Calculated properties

CaSiF6 (space group Fm-3m, #225)
functional: SevenNet-0 (machine-learned potential)
lowest optical-branch frequency at the BZ center (negative for an imaginary mode): 19.08 cm^-1

Sr2CuZnO4 (space group P4/mmm, #123)
functional: PBEsol
lowest optical-branch frequency at the BZ center (negative for an imaginary mode): 59.18 cm^-1

ScGa2N3 (space group Cmc21, #36)
functional: PBEsol
lowest optical-branch frequency at the BZ center (negative for an imaginary mode): 94.49 cm^-1
average lattice thermal conductivity at 300 K: 53.16 W m-1 K-1
average lattice thermal conductivity of the isotopically pure crystal at 300 K: 55.86 W m-1 K-1

RbIF2 (space group P63/mmc, #194), keeping the CsIF2 lattice
functional: HSE06
lowest optical-branch frequency at the BZ center (negative for an imaginary mode): 10.60 cm^-1

AgGa2S3I (space group Cm, #8)
functional: MACE-MPA-0+D3(BJ) (machine-learned potential)
lowest optical-branch frequency at the BZ center (negative for an imaginary mode): 29.92 cm^-1

NbPd2Al (space group P4/mmm, #123)
functional: PET-OMat-S (machine-learned potential)
lowest optical-branch frequency at the BZ center (negative for an imaginary mode): 104.8 cm^-1

orthorhombic V2O5 (space group Pmmn, #59), under biaxial strain of +0.5% in the (001) plane
functional: PBEsol
lowest optical-branch frequency at the BZ center (negative for an imaginary mode): 63.01 cm^-1
mean clamped-ion dielectric constant: 5.556
polarization-averaged long-wavelength refractive index: 2.357
expt.: unstrained V2O5 (Pmmn): electronic permittivity 4, refractive index 2.42

ScHfPtZn (space group P4mm, #99)
functional: PBEsol
lowest optical-branch frequency at the BZ center (negative for an imaginary mode): 97.34 cm^-1
ρ_ab (phonon-limited, 300 K): 40.74 μΩ cm
ρ_c (phonon-limited, 300 K): 64.45 μΩ cm
total EPC strength λ: 0.535
300 K electron mean free path: 3.903 nm

GeI2 (space group P3m1, #156)
functional: LDA
lowest optical-branch frequency at the BZ center (negative for an imaginary mode): 16.22 cm^-1

MgYAu2Cd2 (space group P-3m1, #164), under biaxial strain of +1.5% in the (0001) plane
functional: LDA
lowest optical-branch frequency at the BZ center (negative for an imaginary mode): 51.89 cm^-1

ZnCN2 (space group I-42d, #122)
functional: r2SCAN
lowest optical-branch frequency at the BZ center (negative for an imaginary mode): 57.33 cm^-1
average lattice thermal conductivity at 300 K: 5.669 W m-1 K-1
300 K lattice thermal conductivity (LTC) transverse to the c axis: 5.441 W m-1 K-1
c-axis phonon thermal conductivity κ_ph at T = 300 K: 6.125 W m-1 K-1
average lattice thermal conductivity of the isotopically pure crystal at 300 K: 5.743 W m-1 K-1

Fe2Co (space group I4/mmm, #139), pressurized to 4 GPa
functional: MEAM (force field)
lowest optical-branch frequency at the BZ center (negative for an imaginary mode): 264.6 cm^-1

RuRhInSn (space group F-43m, #216)
functional: optB88-vdW
lowest optical-branch frequency at the BZ center (negative for an imaginary mode): 127.9 cm^-1

Cs3Rb5Te4 (space group Pm, #6)
functional: r2SCAN
lowest optical-branch frequency at the BZ center (negative for an imaginary mode): 15.89 cm^-1

V3Al (space group P4/mmm, #123), under biaxial strain of -0.8% in the (100) plane
functional: PBEsol
lowest optical-branch frequency at the BZ center (negative for an imaginary mode): 184.1 cm^-1

SnSi5 (space group P3m1, #156)
functional: PBEsol
lowest optical-branch frequency at the BZ center (negative for an imaginary mode): 64.17 cm^-1

SnGeSi (space group P3m1, #156), under biaxial strain of -1% in the (0001) plane
functional: HSE06
lowest optical-branch frequency at the BZ center (negative for an imaginary mode): 48.66 cm^-1

LaRh2Si2N (space group I4/mmm), +4.5% biaxial strain in the (100) plane
functional: HISS
lowest optical-branch frequency at the BZ center (negative for an imaginary mode): 93.92 cm^-1

AgMnO2 (space group C2/m, #12), under biaxial strain of +2% in the (100) plane
functional: r2SCAN
remark: not the ground state
lowest optical-branch frequency at the BZ center (negative for an imaginary mode): 83.13 cm^-1

Ta3NbAl4 (space group Pm, #6)
functional: PBEsol
lowest optical-branch frequency at the BZ center (negative for an imaginary mode): 90.06 cm^-1

CsAuMnTe2 (space group Cmme, #67)
functional: HSE06
remark: not the ground state
lowest optical-branch frequency at the BZ center (negative for an imaginary mode): 14.39 cm^-1

Au4Si (space group I-42m), -4.5% uniaxial strain along [110]
functional: HSE06
lowest optical-branch frequency at the BZ center (negative for an imaginary mode): 29.96 cm^-1

CSi7 (space group P-4m2, #115)
functional: PBEsol
lowest optical-branch frequency at the BZ center (negative for an imaginary mode): 103.5 cm^-1

In3Ga5P2As6 (space group R3m, #160), pressurized to 2 GPa
functional: r2SCAN
lowest optical-branch frequency at the BZ center (negative for an imaginary mode): 26.75 cm^-1